Calculated properties

compound; symmetry; theory; dimensionless figure of merit at 600 K, optimised over electron concentration, with the phonon thermal conductivity scaled from 300 K
Sr5P8; C2/m; derived from AMSET without the carriers' screening of phonons (r2SCAN's bands fitted to HSE06's, with spin-orbit coupling), and from the phonons' Boltzmann equation (r2SCAN); 0.38